Computed values

SrSAt [C2/m] / r2SCAN+rVV10 shifted to the HSE06 gap / index of refraction for b-polarized light (589 nm) 2.06 / principal refractive index at 589 nm (37° from a) 2.06 / refractive index at 589 nm at 23° to the c axis 2.46
Fm-3m SrF2(111)/F-43m InP(111)A heterojunction, fit 3 / r2SCAN+rVV10 with HSE06 band edges / ΔEv (SrF2 relative to InP) -5.29 eV / ΔEc (SrF2 relative to InP) 2.40 eV; vs observed: the interface of SrF2 with InP: valence band offset 6.4 eV (in size, (001) face, photoemission), conduction band offset 3.46 eV (in size, (001) face, photoemission)
NiAs-type CrTe, (10-12) facet, outermost layer Te, subsurface 2 Cr / r²SCAN / surface formation energy 0.45 J/m²
Mg5AuIn2 [Pbam] / r²SCAN / Vzz(In) 7.72 ×10²¹ V/m² / η of the EFG at In 0.57 / magnitude of CQ(In) 144 MHz / maximum indium nuclear quadrupole resonance (NQR) frequency 23.4 MHz